Computed values

We ran r²SCAN on Ba2 N2 Pt1 Rh1 (Pmmm) and found that its D(E$_F$) is 0.31 per eV per atom. We ran r²SCAN on Pt9 V1 Zr2 (P4/mmm) and found that its D(E$_F$) is 0.37 per eV per atom. We ran r²SCAN on Ga1 Rh5 Y5 (Cmcm) and found that its D(E$_F$) is 0.50 per eV per atom. When Ca2 Ga4 Pd1 Zn3 (P$\bar{4}$m2) is calculated with r²SCAN, the D(E$_F$) is 0.39 per eV per atom. When Mn1 Sc6 Sn2 (P$\bar{6}$2m) is calculated with r²SCAN, the D(E$_F$) is 0.69 per eV per atom. We ran r²SCAN on Co3 Si2 Y1 (P6/mmm) and found that its D(E$_F$) is 0.40 per eV per atom. When LaAl2 (Imma) is calculated with r²SCAN, the D(E$_F$) is 0.67 per eV per atom. We ran r²SCAN on Ge1 In1 Pd4 (Pnma) and found that its D(E$_F$) is 0.35 per eV per atom. When Nb1 Se3 (P2$_1$/m) is calculated with r2SCAN+rVV10, the D(E$_F$) is 0.17 per eV per atom. When Y3Rh3Si2 (Pnma) is calculated with r²SCAN, the D(E$_F$) is 0.50 per eV per atom. When Heusler LaAu2In (Fm-3m) is calculated with r²SCAN, the D(E$_F$) is 0.44 per eV per atom. We ran r²SCAN on BaPd2As2 (P4/mmm) and found that its D(E$_F$) is 0.25 per eV per atom. When BaSr8Au4 (C2/m) is calculated with r²SCAN, the D(E$_F$) is 0.67 per eV per atom. We ran r²SCAN on Ag1 Cu7 (Cmmm) and found that its D(E$_F$) is 0.30 per eV per atom. When Mg4RhPtSn2 (P-6m2) is calculated with r²SCAN, the D(E$_F$) is 0.16 per eV per atom. When Ca1 La2 Rh1 Sr1 (P4/mmm) is calculated with r²SCAN, the D(E$_F$) is 0.76 per eV per atom.